DFT results

amorphous In54Sn46 oxide by r2SCAN+rVV10 (remark: a learned potential made the glass) → phonon heat capacity C_v(100 K) in the harmonic approximation 0.161 J/g·K, phonon heat capacity C_v(150 K) in the harmonic approximation 0.235 J/g·K, phonon heat capacity C_v(200 K) in the harmonic approximation 0.292 J/g·K, phonon heat capacity C_v(250 K) in the harmonic approximation 0.335 J/g·K, phonon heat capacity C_v(300 K) in the harmonic approximation 0.365 J/g·K, phonon heat capacity C_v(400 K) in the harmonic approximation 0.404 J/g·K
AlCo₉La₂ (space group No. 65) by r2SCAN meta-GGA → heat of formation -0.03 eV atom⁻¹
amorphous Ta-Hf-Al-Nb-O (cation ratio Ta:Hf:Al:Nb = 48:26:15:11) by r2SCAN+rVV10 (remark: a learned potential made the glass) → density 7.04 g/cc
LaO₉P₃ (space group No. 20) by HSE06 hybrid DFT → calculated energy gap 7.56 eV
As₂Ni₃O₈ (space group No. 2), temperature: 600 K by r2SCAN+U → phononic part of the thermal conductivity for heat flow along the crystallographic a axis 2.8 W/mK, lattice thermal conductivity along the b axis 2.7 W/mK, κ_lat (c axis) 2.5 W/mK
GaLa₃N (space group No. 221) by r2SCAN+rVV10 → σ_abs/V for a small spherical nanoparticle in water at λ = 400–700 nm 23 μm²/μm³, σ_abs/V for a small spherical nanoparticle in water at λ = 700–1350 nm 3.8 μm²/μm³
Ti4Fe3Rh (space group P4/mmm) by r2SCAN meta-GGA → shear modulus G 80 GPa
T2-MgAl2C2 (space group P-3m1) by r2SCAN+rVV10 → density 2.99 g/cc, energy relative to competing phases -40 meV atom⁻¹, cohesive energy per atom 5.14 eV atom⁻¹